{"formula": "tetragonal Ca4BiS2I", "sg": "I4/mmm, #139", "xc": "HSE06 hybrid DFT", "cell volume (Z = 2) [Å³]": 463.8, "volume per atom [Å³]": 28.99}
{"formula": "Zr3GeTe3", "sg": "I4132", "xc": "r²SCAN+rVV10", "cell volume [Å³]": 1436, "number of atoms in the cell": 56}
{"formula": "tetragonal Ba4Bi2S", "sg": "I4/mmm, #139", "xc": "r²SCAN+SOC", "cell volume (14 atoms) [Å³]": 630.6}
{"formula": "Li2MgAs2", "sg": "P4/mbm", "xc": "r²SCAN+rVV10", "cell volume (10 atoms) [Å³]": 188.0}
{"formula": "rhombohedral SrMo6S8", "sg": "R-3, #148", "xc": "r2SCAN meta-GGA", "cell volume (hexagonal axes, 45 atoms) [Å³]": 873.5}
{"formula": "orthorhombic LiAg3Pd2H4", "sg": "Amm2, #38", "xc": "GGA-PBE", "remark": "doubtful: it relaxed to a cell whose proportions differ from the given one's by over 8%", "cell volume [Å³]": 228.2, "number of formula units Z": 2}
{"formula": "tetragonal Cd3SiO5", "sg": "P4/nmm, #129", "xc": "r²SCAN+rVV10", "cell volume [Å³]": 230.4, "number of atoms in the cell": 18}
{"formula": "spinel Si3N4", "xc": "GFN1-xTB (tight binding)", "cell volume [Å³]": 504.9, "number of formula units Z": 8, "volume per atom [Å³]": 9.016}
{"formula": "tetragonal LiTl2AgTe2", "sg": "P-4m2, #115", "xc": "r²SCAN+rVV10", "cell volume (6 atoms) [Å³]": 171.4}
{"formula": "Cs2TiGe3O9", "sg": "P63/m", "xc": "HSE06 hybrid DFT", "cell volume (30 atoms) [Å³]": 472.5, "volume per atom [Å³]": 15.75}
{"formula": "tetragonal Ba2SrAg", "sg": "P4mm, #99", "xc": "vdW-DF3-opt2", "cell volume [Å³]": 172.4, "number of formula units Z": 1}
{"formula": "tetragonal PtCoNi2Si2", "sg": "P4mm, #99", "xc": "vdW-DF-C09", "cell volume [Å³]": 71.89, "number of atoms in the cell": 6}